Simulation summary

## Ca3Si2P4 (P21/c)
DFT-r2SCAN results
phonon entropy S_ph(50 K): 11.7 J/(mol K)
phonon entropy S_ph(100 K): 55.8 J/(mol K)
phonon entropy S_ph(200 K): 151.2 J/(mol K)
phonon entropy S_ph(298 K): 225.0 J/(mol K)
phonon entropy S_ph(600 K): 370.8 J/(mol K)
phonon entropy S_ph(1000 K): 482.4 J/(mol K)

## NaNbS2 (P63/mmc)
DFT-r2SCAN results
phonon entropy S_ph(50 K): 4.4 J/(mol K)
phonon entropy S_ph(100 K): 21.6 J/(mol K)
phonon entropy S_ph(200 K): 63.2 J/(mol K)
phonon entropy S_ph(298 K): 96.4 J/(mol K)
phonon entropy S_ph(600 K): 161.2 J/(mol K)
phonon entropy S_ph(1000 K): 211.2 J/(mol K)

## TiSi2O6 (C2/c)
DFT-r2SCAN results
phonon entropy S_ph(50 K): 4.5 J/(mol K)
phonon entropy S_ph(100 K): 23.4 J/(mol K)
phonon entropy S_ph(200 K): 73.8 J/(mol K)
phonon entropy S_ph(298 K): 122.4 J/(mol K)
phonon entropy S_ph(600 K): 240.3 J/(mol K)
phonon entropy S_ph(1000 K): 344.7 J/(mol K)

## Mg2MnAsO6 (P1)
r2SCAN+U results
phonon entropy S_ph(50 K): 3 J/(mol K)
phonon entropy S_ph(100 K): 21 J/(mol K)
phonon entropy S_ph(200 K): 83 J/(mol K)
phonon entropy S_ph(298 K): 145 J/(mol K)
phonon entropy S_ph(600 K): 290 J/(mol K)
phonon entropy S_ph(1000 K): 410 J/(mol K)

## ScIr3Si7 (R-3c)
DFT-r2SCAN results
phonon entropy S_ph(50 K): 13 J/(mol K)
phonon entropy S_ph(100 K): 63 J/(mol K)
phonon entropy S_ph(200 K): 174 J/(mol K)
phonon entropy S_ph(298 K): 262 J/(mol K)
phonon entropy S_ph(600 K): 439 J/(mol K)
phonon entropy S_ph(1000 K): 575 J/(mol K)

## Fr4Br3Cl (Pm-3m)
r2SCAN+rVV10 results
phonon entropy S_ph(50 K): 152.0 J/(mol K)
phonon entropy S_ph(100 K): 272.0 J/(mol K)
phonon entropy S_ph(200 K): 405.6 J/(mol K)
phonon entropy S_ph(298 K): 484.0 J/(mol K)
phonon entropy S_ph(600 K): 623.2 J/(mol K)
phonon entropy S_ph(1000 K): 724.8 J/(mol K)

## SmZnPO (R-3m)
DFT-r2SCAN results
phonon entropy S_ph(50 K): 9.2 J/(mol K)
phonon entropy S_ph(100 K): 32.8 J/(mol K)
phonon entropy S_ph(200 K): 76.4 J/(mol K)
phonon entropy S_ph(298 K): 109.6 J/(mol K)
phonon entropy S_ph(600 K): 174.4 J/(mol K)
phonon entropy S_ph(1000 K): 224.4 J/(mol K)

## CrN (P63/mmc)
DFT-r2SCAN results
phonon entropy S_ph(50 K): 0.4 J/(mol K)
phonon entropy S_ph(100 K): 3.4 J/(mol K)
phonon entropy S_ph(200 K): 15.0 J/(mol K)
phonon entropy S_ph(298 K): 27.2 J/(mol K)
phonon entropy S_ph(600 K): 55.8 J/(mol K)
phonon entropy S_ph(1000 K): 79.8 J/(mol K)
measured: CrN (Fm-3m): standard entropy = 37.4 J/(mol K) (298 K)

## SrMoF5 (C2/c)
r2SCAN+U results
phonon entropy S_ph(50 K): 22.4 J/(mol K)
phonon entropy S_ph(100 K): 66.5 J/(mol K)
phonon entropy S_ph(200 K): 142.8 J/(mol K)
phonon entropy S_ph(298 K): 200.2 J/(mol K)
phonon entropy S_ph(600 K): 312.9 J/(mol K)
phonon entropy S_ph(1000 K): 399.7 J/(mol K)

## TlAuCl4 (C2/c)
r2SCAN+rVV10 results
phonon entropy S_ph(50 K): 60.0 J/(mol K)
phonon entropy S_ph(100 K): 120.6 J/(mol K)
phonon entropy S_ph(200 K): 202.8 J/(mol K)
phonon entropy S_ph(298 K): 257.4 J/(mol K)
phonon entropy S_ph(600 K): 358.8 J/(mol K)
phonon entropy S_ph(1000 K): 434.4 J/(mol K)

## Ag2Nb4O11 (Cc)
DFT-r2SCAN results
phonon entropy S_ph(50 K): 48 J/(mol K)
phonon entropy S_ph(100 K): 124 J/(mol K)
phonon entropy S_ph(200 K): 272 J/(mol K)
phonon entropy S_ph(298 K): 393 J/(mol K)
phonon entropy S_ph(600 K): 649 J/(mol K)
phonon entropy S_ph(1000 K): 857 J/(mol K)

## TlSb3F18 (P-3)
r2SCAN+rVV10 results
phonon entropy S_ph(50 K): 75 J/(mol K)
phonon entropy S_ph(100 K): 194 J/(mol K)
phonon entropy S_ph(200 K): 407 J/(mol K)
phonon entropy S_ph(298 K): 570 J/(mol K)
phonon entropy S_ph(600 K): 911 J/(mol K)
phonon entropy S_ph(1000 K): 1179 J/(mol K)

## CsPdCl3 (Ibam)
r2SCAN+rVV10 results
phonon entropy S_ph(50 K): 45.0 J/(mol K)
phonon entropy S_ph(100 K): 94.5 J/(mol K)
phonon entropy S_ph(200 K): 163.0 J/(mol K)
phonon entropy S_ph(298 K): 208.5 J/(mol K)
phonon entropy S_ph(600 K): 293.0 J/(mol K)
phonon entropy S_ph(1000 K): 356.0 J/(mol K)

## geikielite (MgTiO3)
DFT-r2SCAN results
phonon entropy S_ph(50 K): 1.5 J/(mol K)
phonon entropy S_ph(100 K): 10.5 J/(mol K)
phonon entropy S_ph(200 K): 42.0 J/(mol K)
phonon entropy S_ph(298 K): 74.0 J/(mol K)
phonon entropy S_ph(600 K): 147.0 J/(mol K)
phonon entropy S_ph(1000 K): 207.0 J/(mol K)
measured: standard entropy = 74.6 J/(mol K) (geikelite, 298.15 K)

## CuMg2O3 (C2/m)
DFT-r2SCAN results
phonon entropy S_ph(50 K): 2.4 J/(mol K)
phonon entropy S_ph(100 K): 16.2 J/(mol K)
phonon entropy S_ph(200 K): 59.4 J/(mol K)
phonon entropy S_ph(298 K): 100.2 J/(mol K)
phonon entropy S_ph(600 K): 190.8 J/(mol K)
phonon entropy S_ph(1000 K): 264.0 J/(mol K)

## CaAl2O(BO3)2 (R-3c)
DFT-r2SCAN results
phonon entropy S_ph(50 K): 10 J/(mol K)
phonon entropy S_ph(100 K): 42 J/(mol K)
phonon entropy S_ph(200 K): 113 J/(mol K)
phonon entropy S_ph(298 K): 176 J/(mol K)
phonon entropy S_ph(600 K): 330 J/(mol K)
phonon entropy S_ph(1000 K): 466 J/(mol K)

## wolframite-type GaTaO4 (P2/c)
DFT-r2SCAN results
phonon entropy S_ph(50 K): 5.4 J/(mol K)
phonon entropy S_ph(100 K): 22.2 J/(mol K)
phonon entropy S_ph(200 K): 65.4 J/(mol K)
phonon entropy S_ph(298 K): 104.4 J/(mol K)
phonon entropy S_ph(600 K): 192.6 J/(mol K)
phonon entropy S_ph(1000 K): 264.6 J/(mol K)

## LiGaGeO4 (R-3)
DFT-r2SCAN results
phonon entropy S_ph(50 K): 7.7 J/(mol K)
phonon entropy S_ph(100 K): 29.4 J/(mol K)
phonon entropy S_ph(200 K): 78.4 J/(mol K)
phonon entropy S_ph(298 K): 121.8 J/(mol K)
phonon entropy S_ph(600 K): 221.9 J/(mol K)
phonon entropy S_ph(1000 K): 305.2 J/(mol K)

## CsYHgSe3 (Cmcm)
r2SCAN+rVV10 results
phonon entropy S_ph(50 K): 55.2 J/(mol K)
phonon entropy S_ph(100 K): 124.2 J/(mol K)
phonon entropy S_ph(200 K): 215.4 J/(mol K)
phonon entropy S_ph(298 K): 273.0 J/(mol K)
phonon entropy S_ph(600 K): 376.2 J/(mol K)
phonon entropy S_ph(1000 K): 452.4 J/(mol K)

## SnN2Se2 (C2/m)
r2SCAN+rVV10 results
phonon entropy S_ph(50 K): 41.0 J/(mol K)
phonon entropy S_ph(100 K): 93.0 J/(mol K)
phonon entropy S_ph(200 K): 163.0 J/(mol K)
phonon entropy S_ph(298 K): 207.5 J/(mol K)
phonon entropy S_ph(600 K): 287.5 J/(mol K)
phonon entropy S_ph(1000 K): 348.0 J/(mol K)

## Mn2O3F (Amm2)
r2SCAN+U results
phonon entropy S_ph(50 K): 3.0 J/(mol K)
phonon entropy S_ph(100 K): 17.4 J/(mol K)
phonon entropy S_ph(200 K): 58.8 J/(mol K)
phonon entropy S_ph(298 K): 97.8 J/(mol K)
phonon entropy S_ph(600 K): 186.6 J/(mol K)
phonon entropy S_ph(1000 K): 259.2 J/(mol K)

## Co3NiSi8 (Pm-3m)
DFT-r2SCAN results
phonon entropy S_ph(50 K): 7 J/(mol K)
phonon entropy S_ph(100 K): 41 J/(mol K)
phonon entropy S_ph(200 K): 144 J/(mol K)
phonon entropy S_ph(298 K): 235 J/(mol K)
phonon entropy S_ph(600 K): 425 J/(mol K)
phonon entropy S_ph(1000 K): 574 J/(mol K)

## Ba2Ca2BiAsO (I4mm)
r2SCAN+rVV10 results
phonon entropy S_ph(50 K): 40.6 J/(mol K)
phonon entropy S_ph(100 K): 108.5 J/(mol K)
phonon entropy S_ph(200 K): 206.5 J/(mol K)
phonon entropy S_ph(298 K): 270.9 J/(mol K)
phonon entropy S_ph(600 K): 389.9 J/(mol K)
phonon entropy S_ph(1000 K): 478.1 J/(mol K)

## BaCaAs2 (P-6m2)
r2SCAN+rVV10 results
phonon entropy S_ph(50 K): 21.2 J/(mol K)
phonon entropy S_ph(100 K): 61.2 J/(mol K)
phonon entropy S_ph(200 K): 119.2 J/(mol K)
phonon entropy S_ph(298 K): 156.8 J/(mol K)
phonon entropy S_ph(600 K): 225.2 J/(mol K)
phonon entropy S_ph(1000 K): 275.6 J/(mol K)